Calculated properties

Compound	Space group	Method	Result
AgZn2InS4	I-42m	r2SCAN+rVV10	unit-cell volume (Z = 2) 346.1 Å³
Ba3Au3In6SiGe2	Fmm2, orthorhombic	DFT-r2SCAN	unit-cell volume (Z = 4) 1541 Å³
Ca2Ni3CuGaSi	P3m1, trigonal	DFT-r2SCAN	unit-cell volume (8 atoms) 140.1 Å³; volume per atom 17.51 Å³
NbCu7	Fm-3m, cubic	TM	unit-cell volume (32 atoms) 398.1 Å³; volume per atom 12.44 Å³
Li2CdSn	Fm-3m	DFT-PBEsol	unit-cell volume 289.4 Å³; number of formula units Z 4; volume per atom 18.09 Å³
PdTi5Te10	Cm	DFT-r2SCAN	unit-cell volume 921.9 Å³; number of atoms in the cell 32
GeSeS3	Cmcm, orthorhombic	r2SCAN+rVV10	unit-cell volume (Z = 8) 1046 Å³
chalcopyrite CuBS2	-	HSEsol	unit-cell volume (Z = 4) 220.8 Å³; volume per atom 13.80 Å³
LiAu2	R-3m, rhombohedral	DFT-r2SCAN	unit-cell volume (hexagonal axes) 145.7 Å³; number of atoms in the cell 9; volume per atom 16.19 Å³
Zr3Pb3C4Ge2	Pmm2, orthorhombic	DFT-PBEsol	unit-cell volume (12 atoms) 246.3 Å³
Ga5Al3P6As2	Cm, monoclinic	PET-OMat-S (machine-learned potential)	unit-cell volume 688.7 Å³; number of formula units Z 2
UCuSn	P63/mmc	DFT-r2SCAN	unit-cell volume (Z = 2) 120.9 Å³
zinc-blende indium phosphide	-	DFT-PBEsol	unit-cell volume 203.2 Å³; number of atoms in the cell 8
NaCaAlF6	P321	DFT-r2SCAN	unit-cell volume (Z = 3) 347.8 Å³
silicon carbide	Cm, monoclinic	GFN1-xTB (tight binding)	unit-cell volume (16 atoms) 190.6 Å³; volume per atom 11.91 Å³
MgScIrSi	F-43m, cubic	DFT-r2SCAN	unit-cell volume 245.6 Å³; number of formula units Z 4
HfSn2PtS8	P3m1, trigonal	rev-vdW-DF2	unit-cell volume (Z = 1) 262.5 Å³; volume per atom 21.87 Å³
Cs3Au2Br	P4/mmm, tetragonal	DFT-r2SCAN	unit-cell volume (Z = 1) 237.9 Å³; volume per atom 39.64 Å³
GdNi	Cmcm, orthorhombic	r2SCAN+D3	unit-cell volume 159.1 Å³; number of atoms in the cell 8; volume per atom 19.89 Å³
TaNbP2O10	P4mm	MACE-MPA-0 (machine-learned potential)	unit-cell volume 175.1 Å³; number of atoms in the cell 14
BaCePd2As2	P-3m1, trigonal	DFT-r2SCAN	unit-cell volume (6 atoms) 142.4 Å³; volume per atom 23.73 Å³
Ag5In3Sb4	Pmm2, orthorhombic	DFT-PBEsol	unit-cell volume (12 atoms) 272.7 Å³
titanium monosulfide	Cmcm, orthorhombic	MACE-MPA-0 (machine-learned potential)	unit-cell volume 118.7 Å³; number of formula units Z 4; volume per atom 14.84 Å³
PbZnTe2	P-4m2, tetragonal	DFT-r2SCAN	unit-cell volume (4 atoms) 148.1 Å³; volume per atom 37.02 Å³
LiCuZnGa	F-43m, cubic	DFT-r2SCAN	unit-cell volume 207.7 Å³; number of formula units Z 4; volume per atom 12.98 Å³
PbSnSTe	I-4m2, tetragonal	DFT-r2SCAN	unit-cell volume 477.9 Å³; number of formula units Z 4; volume per atom 29.87 Å³
Pt3Cu2	R-3m, rhombohedral	DFT-r2SCAN	unit-cell volume (hexagonal axes, 15 atoms) 209.8 Å³; volume per atom 13.98 Å³
FePtNi2	Pmm2	SevenNet-0 (machine-learned potential)	unit-cell volume 98.72 Å³; number of atoms in the cell 8
güggenite (MgCu2O3)	-	DFT-r2SCAN	unit-cell volume (12 atoms) 119.5 Å³; volume per atom 9.960 Å³
chalcopyrite zinc germanium phosphide	I-42d, tetragonal	DFT-r2SCAN	unit-cell volume 318.3 Å³; number of atoms in the cell 16
Sr3In2GeSi	Imm2, orthorhombic	DFT-r2SCAN	unit-cell volume 425.7 Å³; number of atoms in the cell 14
PtVTe2	P21/c, monoclinic	r2SCAN+rVV10	unit-cell volume (Z = 4) 379.8 Å³